{"formula": "YSi2", "sg": "C2/m", "xc": "DFT-r2SCAN", "percent change in lattice parameter a per 1% change in volume": 0.31, "relative change in lattice constant b (%) for a volume expansion of 1%": 0.21, "percent change in lattice parameter c per 1% change in volume": 0.43}
{"formula": "SrCu₂Ge₂ (1 0 3)", "sg": "I4/mmm", "case": "Cu termination above Ge", "xc": "DFT-r2SCAN", "surface energy [J m-2]": 0.86}
{"formula": "IrPd₂Pt", "sg": "P4mm", "xc": "DFT-r2SCAN", "net magnetization [μB/atom]": 0.21}
{"formula": "InGa2PSb2", "sg": "P3m1", "case": "at 2 GPa", "xc": "DFT-r2SCAN", "average volume per atom [Å³ per atom]": 27.0}
{"formula": "germanium impurity on the Si site at the Si(001)/SiO₂ interface, structural model including a dimer", "case": "sheet concentration of 0.42×10¹⁴ atoms/cm²", "xc": "DFT-r2SCAN", "remark": "an idealized interface; this method failed its lab check", "energy of segregation from the silicon interior to the interface [eV]": -0.07, "dopant-induced potential step at the SiO₂/Si interface (positive when SiO₂ bands rise relative to Si) [eV]": -0.01}
{"formula": "AgMgGaSe₃", "sg": "Cm", "xc": "r2SCAN and r2SCAN+rVV10", "largest component of the Pockels tensor [pm/V]": 4.91, "maximum electro-optic figure of merit n³r [pm/V]": 75.2, "largest electro-optic n³r normalised to the permittivity along the field [pm/V]": 9.02}
{"formula": "HfIrAu", "sg": "I4mm", "xc": "DFT-r2SCAN", "reflectivity (450 nm) [%]": 42, "reflectivity (550 nm) [%]": 40, "reflectivity (633 nm) [%]": 41, "reflectivity (650 nm) [%]": 41}
{"formula": "Cu2ZrSi", "sg": "Cmcm", "xc": "DFT-r2SCAN", "main component Vzz of the EFG tensor at Cu [×10²¹ V/m²]": -1.25, "Cu quadrupolar asymmetry parameter ηQ": 0.92, "magnitude of e²qQ/h at the Cu site [MHz]": 6.65, "highest Cu NQR frequency [MHz]": 3.76, "main component Vzz of the EFG tensor at Zr [×10²¹ V/m²]": -3.35, "Zr quadrupolar asymmetry parameter ηQ": 0.86}
{"formula": "Dy₂O₃", "sg": "Ia3̄", "case": "Ga(Dy) defect, on the 8a site, fractional coordinates 0, 0, 0", "xc": "r2SCAN with HSE06 band edges", "remark": "4f levels left out", "trap level Et − Ev (0/+1) [eV]": 0.89, "trap depth Ec − Et (0/+1) [eV]": 4.60, "trap level Et − Ev (-2/0) [eV]": 4.61, "trap depth Ec − Et (-2/0) [eV]": 0.88}
{"formula": "CaAu2Zn5", "sg": "Immm", "xc": "DFT-r2SCAN", "E_f [eV/atom]": -0.34}
{"formula": "NiPd₄Cu₅", "sg": "P4/mmm", "xc": "r2SCAN + SOC", "spin part of the magnetisation [T]": 0.07}
{"formula": "Rh2PtAl", "sg": "Cmmm", "xc": "DFT-r2SCAN", "rhodium 4d density of states at the Fermi energy per eV per rhodium atom": 0.81, "platinum 5d density of states at the Fermi energy per eV per platinum atom": 0.75, "aluminum 3p density of states at the Fermi energy per eV per aluminum atom": 0.18}
{"formula": "Sr₆Rh₅O₁₅", "sg": "R32", "case": "Sr 3d core level, reference: strontium, in space group 225", "xc": "DFT-r2SCAN", "EB measured from E_VBM [eV]": 132.47, "core-level shift (CLS) [eV]": -1.73, "initial-state contribution to the binding energy shift [eV]": -3.10, "final-state contribution to the core-level shift [eV]": 1.37}
{"formula": "Ga₂Al₂PAs₃", "sg": "P3m1", "case": "[0001] axis strained by +2%, remaining dimensions unchanged", "xc": "GFN1-xTB (tight binding)", "E_strain [meV per atom]": 3.296, "uniaxial stress (tension positive) [GPa]": 2.316}
{"formula": "Cu₂GaAlS₄", "sg": "I4̄2m", "xc": "DFT-r2SCAN", "energy above hull (E_hull) [meV per atom]": 13, "cohesive energy [eV/atom]": 4.08, "D_calc [g/cm³]": 3.96}
{"formula": "K2LiTiP2", "sg": "Ibam", "xc": "DFT-r2SCAN", "electron band mass [mₑ]": 1.50}
{"formula": "C₆H₃N₂SBr", "sg": "P1̄", "case": "V(Br) defect", "xc": "DD-RSH-CAM", "trap level Et − Ev (-1/0) [eV]": 4.14, "trap depth Ec − Et (-1/0) [eV]": 0.33}
{"formula": "NiBi₃", "sg": "Im3̄", "xc": "r2SCAN+rVV10", "unscreened Drude plasma frequency ħω_p [eV]": 3.85, "first (lowest) plasmon energy [eV]": 14.98, "plasmonic quality factor −ε1/ε2 at 633 nm": 0.32, "solar absorptivity of the opaque material [%]": 34, "T_vis of a 10 nm film [%]": 20, "avg. Im ε_inter for λ from 800 to 2500 nm": 54}
{"formula": "YScO₂S", "sg": "P4mm", "xc": "DFT-r2SCAN", "Frohlich constant for electrons": 2.12, "electron polaron binding energy Ep [meV]": 128, "polaron-renormalized electron effective mass [mₑ]": 1.3, "Frohlich coupling strength for holes": 2.70, "polaron binding energy Ep (holes) [meV]": 164, "hole polaron effective mass [mₑ]": 2.3}
{"formula": "SrZrPd₂ (1 1 0)", "sg": "P4/mmm", "case": "9.6 Å thin film", "xc": "DFT-PBEsol", "surface energy [J m-2]": 0.94}
{"formula": "Mg₂ScTaO₆", "sg": "R3", "xc": "DFT-r2SCAN", "energy above hull (E_hull) [meV per atom]": 15, "cohesive energy [eV/atom]": 6.52, "D_calc [g/cm³]": 5.61, "ΔEf with SOC [eV/atom]": -3.272}
{"formula": "Ag₅Au₃S₄", "sg": "P1", "xc": "G0W0 with spin-orbit coupling", "calculated VBM–CBM gap [eV]": 1.81}
{"formula": "chalcopyrite ZnSnP₂", "sg": "I4̄2d", "case": "uniaxially strained by +0.8% along [001]", "xc": "DFT-PBEsol", "remark": "without LO-TO splitting", "maximum zone-center phonon frequency (no LO-TO splitting) [cm^-1]": 349}
{"formula": "LaCuSi", "sg": "P6₃/mmc", "case": "uniaxially strained by -3% along [112̄0]", "xc": "DFT-PBEsol", "D(E) averaged from about 0.2 eV below to about 0.2 eV above EF [states/eV per atom]": 0.714, "E_strain [meV per atom]": 7.615, "uniaxial stress (tension positive) [GPa]": -3.029}